DFT results

Task: estimate the DFT-r2SCAN result for YMn4P2 in P42/mnm.
Answer: cohesive energy per atom 4.15 eV/atom, DOS at E_F 0.63 per eV per atom, γ_bare 10.29 mJ/(mol K²) and mass density 6.03 g/cm³

Q: What does DFT-r2SCAN give for ZnIn4Ga in I422?
A: The cohesive energy per atom is 2.27 eV/atom, the DOS at E_F is 0.41 per eV per atom, the γ_bare is 5.76 mJ/(mol K²) and the mass density is 7.15 g/cm³.

Q: What does DFT-r2SCAN give for CrCoPt2 intermetallic in P4/mmm?
A: The cohesive energy per atom is 5.17 eV/atom, the DOS at E_F is 0.59 per eV per atom, the γ_bare is 5.56 mJ/(mol K²), the mass density is 14.92 g/cm³ and the spin-orbit-corrected formation energy per atom is -0.267 eV/atom.

Task: estimate the DFT-r2SCAN result for In6Ga5 intermetallic in C2/m.
Answer: cohesive energy per atom 2.53 eV/atom, DOS at E_F 0.41 per eV per atom, γ_bare 10.6 mJ/(mol K²) and mass density 6.75 g/cm³

Task: estimate the DFT-r2SCAN result for the yttrium cobalt ruthenium silicide Y2CoRuSi2 in P-4m2.
Answer: cohesive energy per atom 5.56 eV/atom, DOS at E_F 0.43 per eV per atom, γ_bare 6.06 mJ/(mol K²) and mass density 6.00 g/cm³

Q: What does DFT-r2SCAN give for InP3 in R-3m?
A: The cohesive energy per atom is 3.28 eV/atom, the DOS at E_F is 0.10 per eV per atom, the γ_bare is 1.00 mJ/(mol K²) and the mass density is 4.23 g/cm³.

Q: What does r2SCAN+rVV10 give for the bismuth antimonide Bi5Sb7 in Cm?
A: The cohesive energy per atom is 2.70 eV/atom, the DOS at E_F is 0.016 per eV per atom, the γ_bare is 0.5 mJ/(mol K²), the mass density is 8.00 g/cm³ and the spin-orbit-corrected formation energy per atom is 0.020 eV/atom.